First-principles data

Formula & Space group & Method & Result \\
\hline
monoclinic SeS & C2 & r2SCAN+rVV10 and r2SCAN & Fröhlich polaron coupling constant for holes 0.110; polaron binding energy E$_p$ (holes) 2.3 meV; hole-polaron mass m$_{pol}$ 0.94 m_e; effective longitudinal optical phonon frequency 21 meV \\
W2SeS3 & P-6m2 & r2SCAN+rVV10 and r2SCAN & Fröhlich polaron coupling constant for holes 0.007; polaron binding energy E$_p$ (holes) 0.26 meV; hole-polaron mass m$_{pol}$ 0.68 m_e \\
BaSr5S6 & C2/m & r2SCAN+rVV10 and r2SCAN & Fröhlich polaron coupling constant for holes 2.52; polaron binding energy E$_p$ (holes) 91 meV; hole-polaron mass m$_{pol}$ 1.6 m_e; effective longitudinal optical phonon frequency 35 meV \\
TlBiP2S6 & P21 & DFT-r2SCAN & Fröhlich polaron coupling constant for holes 3.89; polaron binding energy E$_p$ (holes) 73 meV; effective longitudinal optical phonon frequency 18 meV \\